Computed values

| Compound | Space group | System | Method | Remark | Maximum zone-center phonon frequency (no LO-TO splitting) [cm⁻¹] |
|---|---|---|---|---|---|
| AuSiF6 | P-1 | - | r2SCAN+rVV10 | without LO-TO splitting | 849 |
| AlSiCN | P3m1 | +1.5% biaxial strain in the (11-20) plane | GGA-PBEsol | without LO-TO splitting | 778 |